AlTiSe3 (Pnma, orthorhombic) was studied in r2SCAN+rVV10, where its conventional cell volume equals 876.4 Å³ and its number of formula units Z equals 8.